DFT results

tetragonal Ba$_{2}$Sb (I4/mmm) / r2SCAN+rVV10 / D$_{calc}$ 5.15 g/cc / E$_{compound}$ − E$_{competing}$ phases 22 meV per atom / E$_{coh}$ 3.52 eV atom⁻¹ / N(E$_{F}$) 0.45 per eV per atom; vs experimental value: density 5.23 g/cm³ (La2Sb type, X-ray diffraction)
trigonal Bi$_{2}$CaLi$_{2}$ (P$\bar{3}$m1) / r²SCAN / D$_{calc}$ 5.68 g/cc / E$_{compound}$ − E$_{competing}$ phases 208 meV per atom / E$_{coh}$ 2.50 eV atom⁻¹ / N(E$_{F}$) 0.50 per eV per atom
amorphous Ga25As13Sb7Se55 / r2SCAN+rVV10 (remark: a learned potential made the glass) / material density 4.846 g/cc / tensile modulus 28.354 GPa / mean number of nearest neighbours 2.967 / average distance between bonded atoms 2.474 angstrom / formation energy per atom (E$_{form}$) -0.392 eV atom⁻¹
monoclinic ordered Mg$_{0.25}$Zn$_{0.75}$Sb (P2$_{1}$) / r²SCAN / D$_{calc}$ 5.78 g/cc / E$_{compound}$ − E$_{competing}$ phases 32 meV per atom / E$_{coh}$ 2.18 eV atom⁻¹
monoclinic NiO$_{3}$Pt (C2/m) / r2SCAN+U / D$_{calc}$ 8.98 g/cc / E$_{compound}$ − E$_{competing}$ phases 126 meV per atom
amorphous SiZrON (35.6 at.% Si, 4.9 at.% Zr, 16.7 at.% O and 42.9 at.% N) / r2SCAN+rVV10 (remark: a learned potential made the glass) / material density 3.26 g/cc
tetragonal AgBa$_{2}$Ga$_{4}$Sn$_{3}$ (P$\bar{4}$m2) / r²SCAN / D$_{calc}$ 6.46 g/cc
hexagonal AgAl$_{3}$Au$_{2}$O$_{15}$Y$_{6}$ (P$\bar{6}$2m) / r²SCAN / D$_{calc}$ 6.04 g/cc / E$_{coh}$ 6.30 eV atom⁻¹
amorphous Co83Nb6Ta6Zr5 / r²SCAN (remark: a learned potential made the glass) / material density 9.49 g/cc
tetragonal HfNi$_{2}$S$_{4}$ (I4$_{1}$/a) / r²SCAN / D$_{calc}$ 6.20 g/cc / E$_{compound}$ − E$_{competing}$ phases 72 meV per atom / E$_{coh}$ 4.91 eV atom⁻¹
monoclinic NbP$_{5}$Ti$_{3}$ (P2$_{1}$/m) / r2SCAN+rVV10 / D$_{calc}$ 4.62 g/cc / E$_{compound}$ − E$_{competing}$ phases 86 meV per atom / E$_{coh}$ 5.43 eV atom⁻¹ / N(E$_{F}$) 0.54 per eV per atom
monoclinic InN$_{2}$TiW (C2/m) / r²SCAN / D$_{calc}$ 9.37 g/cc / E$_{coh}$ 5.85 eV atom⁻¹ / N(E$_{F}$) 0.31 per eV per atom
NiBe4Zn (F-43m) / r²SCAN / D$_{calc}$ 5.01 g/cc / E$_{compound}$ − E$_{competing}$ phases -3 meV per atom / E$_{coh}$ 3.79 eV atom⁻¹ / N(E$_{F}$) 0.17 per eV per atom
4H-ZnS (P63mc) / r²SCAN / D$_{calc}$ 4.13 g/cc / E$_{compound}$ − E$_{competing}$ phases -598 meV per atom / E$_{coh}$ 3.19 eV atom⁻¹; vs experimental value: ZnS (phase not stated): density 4.08 g/cm³, cohesive energy 3.18 eV per atom (heats of formation)
cubic MnN$_{3}$Th (Pm$\bar{3}$m) / PBEsol / D$_{calc}$ 10.26 g/cc / E$_{compound}$ − E$_{competing}$ phases 170 meV per atom / N(E$_{F}$) 0.69 per eV per atom
orthorhombic AlF$_{5}$Fe (Immm) / r2SCAN+U / D$_{calc}$ 3.57 g/cc
amorphous hafnium lanthanum oxide (La/(Hf+La) = 0.38) / r2SCAN+rVV10 (remark: a learned potential made the glass) / material density 8.08 g/cc
triclinic Bi$_{16}$O$_{56}$Sn$_{15}$W (P$\bar{1}$) / r²SCAN / D$_{calc}$ 8.48 g/cc / E$_{compound}$ − E$_{competing}$ phases 37 meV per atom / E$_{coh}$ 4.49 eV atom⁻¹
tetragonal AuCu$_{4}$Ni$_{2}$Pd$_{5}$ (P4/mmm) / r²SCAN / D$_{calc}$ 11.41 g/cc / E$_{coh}$ 4.14 eV atom⁻¹
amorphous silicon barium oxide (Si$_{0.83}$Ba$_{0.17}$O$_{1.83}$) / r2SCAN+rVV10 (remark: a learned potential made the glass) / material density 2.93 g/cc
rhombohedral B$_{2}$In$_{3}$P$_{4}$Sb (R3m) / r²SCAN / D$_{calc}$ 4.934 g/cc / average nearest-neighbor distance 2.287 angstrom / a-axis lattice constant 3.489 angstrom / unit-cell parameter c 58.59 angstrom / ⟨d$_{NN}$⟩ (B site, 4-fold coordination) 2.069 angstrom
orthorhombic BaPdS$_{2}$ (Cmcm) / r²SCAN / D$_{calc}$ 4.94 g/cc / E$_{compound}$ − E$_{competing}$ phases 5 meV per atom / E$_{coh}$ 4.45 eV atom⁻¹
AuAl5Si4 (P-4m2) / r²SCAN / D$_{calc}$ 3.78 g/cc / E$_{compound}$ − E$_{competing}$ phases 172 meV per atom / E$_{coh}$ 3.98 eV atom⁻¹ / N(E$_{F}$) 0.19 per eV per atom
trigonal Al$_{2}$As$_{6}$GaIn$_{3}$ (P3m1) / r²SCAN / D$_{calc}$ 4.963 g/cc / average nearest-neighbor distance 2.514 angstrom / a-axis lattice constant 4.152 angstrom / unit-cell parameter c 20.57 angstrom / ⟨d$_{NN}$⟩ (As site, 4-fold coordination) 2.554 angstrom